Calculated properties

compound	symmetry	theory	remark	energy of mixing from GaAl4N5 and ScAl4N5 in the Immm structure [meV/atom]
ScGaAl8N10	C2/m, monoclinic	r2SCAN+rVV10	doubtful: it includes the strain energy of another functional's geometry	-6.179